Calculated properties

Q: What does the study of a defect (r2SCAN+rVV10, against HSE06's band edges) give for Al on Si's site in AgCuCdSiTe4 (I-4)?
A: The E_f(defect) at EF = (EV + EC)/2 for the most favorable chemical potentials is 0.13 eV.

Task: estimate the HSE06 with spin–orbit coupling result for holes in N-Nb2O5 (C2/m) (remark: The holes are so heavy that they may hop rather than move in bands, which the calculation assumes).
Answer: thermoelectric power (TEP) at 600 K with doping of 1e+18 per cubic centimetre 758 μV/K, thermoelectric power (TEP) at 600 K with doping of 1e+19 per cubic centimetre 560 μV/K, thermoelectric power (TEP) at 600 K with doping of 1e+20 per cubic centimetre 361 μV/K and thermoelectric power (TEP) at 600 K with doping of 1e+21 per cubic centimetre 156 μV/K

Q: What does LDA give for Sb4O2S2TeSe (Cm, #8) (+2% [010] uniaxial strain, lateral dimensions fixed)?
A: The theoretical VBM–CBM gap is 0.7 eV.

Task: estimate the LDA result for SnSiO4 (C2221).
Answer: theoretical smallest direct gap 2.967 eV